First-principles data

With r2SCAN, we obtain for LaGaSe3 [No. 62] a conventional cell volume (Z = 4) of 469.4 Å³.

Calculations on Hf2CoNi [No. 225] with r2SCAN yield a unit cell volume of 253.4 Å³, a number of formula units Z of 4 and a volume per atom of 15.84 Å³.